Calculated properties

compound  space group  theory  Tc obtained by solving the anisotropic Eliashberg equations [K]
SrPdP  No. 194  anisotropic Eliashberg theory in PBEsol  1.3